Calculated properties

With SevenNet-0 (machine-learned potential), we obtain for AsPV₂O₈ in Amm2 a unit cell volume (24 atoms) of 284.5 Å³. With DFT (r2SCAN), we obtain for Sr₆InAl₂ in Immm a cell volume of 1423 Å³ and a number of formula units Z of 4. Calculations on MgAuIn in P-62m with DFT (r2SCAN) yield a volume of the unit cell of 181.9 Å³, a number of atoms in the cell of 9 and a volume per atom of 20.21 Å³. Calculations on CdHgSeTe in R3m with DFT (PBEsol) yield a conventional cell volume (hexagonal axes, 12 atoms) of 378.2 Å³ and a volume per atom of 31.52 Å³. With HISS, we obtain for Mn₃InC in Pm-3m a unit-cell volume (5 atoms) of 76.88 Å³. Calculations on MoCl₄ in C2/m with r²SCAN+rVV10 yield a unit cell volume (Z = 4) of 459.4 Å³ and a volume per atom of 22.97 Å³. With DFT-LDA, we obtain for HfIr₂In in P4/mmm a unit cell volume (4 atoms) of 65.40 Å³ and a volume per atom of 16.35 Å³. With DFT (r2SCAN), we obtain for LaBi in Pm-3m a unit cell volume (2 atoms) of 66.33 Å³.